Computed values

[r²SCAN] YZr2N (space group Cmmm), (041) surface: surface energy σ = 1.6 J/m²
[r2SCAN+rVV10] Pd2CrO6 (space group P-1), (01-1) surface, ending in 3 O over Pd2Cr: surface energy σ = 0.2 J/m²
[r²SCAN] NaTi3W2Fe2Co3As6 (space group P3m1), (11-20) surface, no spin: surface energy σ = 1.9 J/m²
[r²SCAN] Bi₂MgS₄ (100) (space group C2/m), outermost layer Bi, subsurface S: surface energy σ = 0.5 J/m²